Calculated properties

formula	case	theory	remark	1σ site-to-site variation in the vertical trap level above E_V, charge state change 0 to -1 [eV]
a-O57.14Al28.57Mg14.29	H_O center	HSE06	this method missed its lab check; a learned potential made the glass; only 2 of 6 sites gave a value	0.16